Calculated properties

formula; space group; case; theory; calculated Kane energy of the transition across the least direct gap [eV]
SrAs; P-62m; gap: HSE06, wavelength: 589, thickness: 500; r2SCAN+rVV10; 0.25